First-principles data

| formula | method | highest mode slope [cm-1/GPa] | highest mode Gruneisen parameter | least Gruneisen parameter of modes from 50 cm-1 | bulk modulus [GPa] |
|---|---|---|---|---|---|
| monoclinic aluminum niobate | r2SCAN | 5.4 | 1.12 | -0.95 | 193 |
| stannite Cu₂BeSnS₄ | r2SCAN | 12.4 | 1.88 | -0.3 | 82 |